C₁₄H₁₈N₂O₃S [#2] was studied in r²SCAN+rVV10, where its energy above hull equals 151 meV/atom, its cohesive energy equals 4.75 eV/atom and its density equals 1.38 g/cm³.
Within r²SCAN+rVV10, C₇H₁₀N₂O [#29] is found to have an energy above hull of 163 meV/atom, a cohesive energy of 4.67 eV/atom and a density of 1.40 g/cm³.
Fr₂TcCl₆ [#225] was studied in r²SCAN+rVV10, where its energy above hull equals 0.0 meV/atom, its density equals 4.57 g/cm³ and its formation energy with spin-orbit coupling equals -1.761 eV/atom.
Within r2SCAN meta-GGA, EuSbBS₄ [#62] is found to have an energy above hull of 4 meV/atom, a cohesive energy of 4.26 eV/atom, a density of 4.21 g/cm³ and a formation energy with spin-orbit coupling of -1.005 eV/atom.
Within r²SCAN+U, Cu₂AuF₆ [#15] is found to have an energy above hull of 123 meV/atom, a density of 5.46 g/cm³ and a formation energy with spin-orbit coupling of -1.489 eV/atom.
LaFe₂PaO₈ [#119] was studied in r²SCAN+U, where its energy above hull equals 193 meV/atom, its density equals 5.94 g/cm³ and its formation energy with spin-orbit coupling equals -2.569 eV/atom.
In experiments on BeS (ZnS type, F-43m), the density is 2.36 g/cm³. In experiments on BeS (zincblende, F-43m), the cohesive energy is 200.8 kcal/mol, or 4.354 eV per atom. beryllium monosulfide (BeS) [#164] was studied in r²SCAN+rVV10, where its energy above hull equals 137 meV/atom, its cohesive energy equals 4.58 eV/atom and its density equals 2.16 g/cm³.
Within r2SCAN meta-GGA, β-trilithium tantalate [#15] is found to have an energy above hull of 0.0 meV/atom, a cohesive energy of 5.72 eV/atom, a density of 5.93 g/cm³ and a formation energy with spin-orbit coupling of -2.709 eV/atom.